Compound; Symmetry; Theory; Remark; Result; experiment
LaZnFeSnO6; Pc; r2SCAN+U and HSE06; -; "maximum thickness-shear electromechanical coupling coefficient k² 8.8 %; maximum effective transverse piezoelectric coefficient e_31,f 1.69 C/m2; energy harvesting figure of merit in the optimum orientation 16.5 GPa"; -
sodium dititanate; C2/m; BEEF-vdW; doubtful: it includes the strain energy of another functional's geometry; formation energy per atom -2.70 eV per atom; Na2Ti2O5 (phase not stated): formation enthalpy = -2539.7 kJ/mol (298 K)